{"compound": "TaV2B4", "space_group": "Immm", "method": "r²SCAN", "calculated energy gap including spin-orbit interaction [eV]": 0.00}
{"compound": "Y5Ni2Cu", "space_group": "I4/mcm", "method": "r²SCAN", "electric field gradient Vzz at Ni [×10²¹ V/m²]": -4.49, "EFG asymmetry parameter η at the Ni site": 0.19, "abs(CQ) for Ni [MHz]": 17.6, "highest ν_NQR(Ni) [MHz]": 8.85, "electric field gradient Vzz at Cu [×10²¹ V/m²]": 0.21, "EFG asymmetry parameter η at the Cu site": 0.00}
{"compound": "Fm-3m NiSi2(110) on Fm-3m ScB12(100), fit 2", "method": "r2SCAN+rVV10", "work of separation per unit area [J/m2]": 2.37, "shortest film–substrate distance [Å]": 2.06, "work function difference (NiSi₂ minus ScB₁₂) [eV]": 0.777}
{"compound": "orthorhombic barium indium gallium germanide (BaIn₂GaGe)", "space_group": "Imm2, no. 44", "method": "r²SCAN", "CIELAB lightness L*": 81, "CIELAB a*": 1, "CIELAB b*": -3, "colour coordinate C* (CIELAB)": 3}
{"compound": "monoclinic cesium radium iodide (Cs₂RaI₄)", "space_group": "C2/m, no. 12", "method": "r2SCAN+rVV10 shifted to the HSE06 gap", "direct absorption onset at α = 1 μm⁻¹ [eV]": 4.73, "calculated absorption edge offset above Eg [eV]": 0.36, "direct absorption onset at α = 10 μm⁻¹ [eV]": 5.28, "direct absorption coefficient at 589 nm [per μm]": 0.00, "ideal solar cell efficiency for a 0.5 μm thick absorber with direct absorption only [%]": 0.0}
{"compound": "cubic intermetallic Fe₂MnPd", "space_group": "Fm-3m, no. 225", "method": "HSE", "remark": "doubtful: the cells may be in different spin or electronic states, so their differences needn't come from the stated change", "volume per atom [Å3/atom]": 14.6}
{"compound": "monoclinic tantalum niobium selenide (Ta₂NbSe₆)", "space_group": "C2/m, no. 12", "method": "r2SCAN+rVV10", "wavelength of the reflectance dip [nm]": 430, "reflectance R(λ_dip) [%]": 22}
{"compound": "hexagonal calcium scandium sulfide (Ca₃Sc₂S₅)", "space_group": "P6₃/mmc, no. 194", "method": "r2SCAN+rVV10", "mass density [g/cm³]": 2.99, "E_compound − E_competing phases [meV per atom]": 55, "cohesive energy per atom [eV atom⁻¹]": 5.34, "D(EF) [per eV per atom]": 0.19}